1. Ba2BrEuO3 (P4/nmm, no. 129): hybrid DFT (HSE06) computed band-gap energy 3.41 eV